Simulation summary

SevenNet-0 (machine-learned potential) gives hexagonal MnCoGe (P63/mmc) (remark: without LO-TO splitting) a highest-frequency Γ mode without LO–TO splitting of 248 cm^-1.